Simulation summary

We ran WC on TaWC2 [P-6m2] and found that its cell volume V is 86.74 Å³, its number of formula units Z is 2 and its volume per atom is 10.84 Å³. When V2Ru3Zn [P4/mmm] is calculated with HSE06, the cell volume V (Z = 1) is 79.69 Å³. We ran PBEsol on YScN2 [Imma] and found that its cell volume V is 409.1 Å³ and its number of formula units Z is 8. We ran r2SCAN on NaSrYWO6 [F-43m] and found that its cell volume V (Z = 4) is 558.0 Å³ and its volume per atom is 13.95 Å³.